First-principles data

* rubidium mercury uranium bromide Rb2Hg3UBr6 (space group No. 12): r2SCAN+rVV10 cell volume 913.4 Å³, number of atoms in the cell 24, volume per atom 38.06 Å³